Calculated properties

crystal	space group	theory	result
Ba2CuO2F2	I4/mmm, No. 139	r²SCAN	phonon cutoff frequency 574 cm^-1; highest Γ-point LO phonon wavenumber 574 cm^-1; ⟨ωph⟩ 214 cm^-1; ΘD from the first moment of the phonon DOS 411 K; width of the largest phonon bandgap 0 cm^-1; energy of zero-point lattice vibrations 39.8 meV per atom
Cs2ZnH4	Pnma, No. 62	r²SCAN	phonon cutoff frequency 1530 cm^-1; ⟨ωph⟩ 521 cm^-1; ΘD from the first moment of the phonon DOS 1000 K; width of the largest phonon bandgap 668 cm^-1; energy of zero-point lattice vibrations 96.9 meV per atom; isochoric specific heat capacity (298 K) 0.338 kJ/(kg K)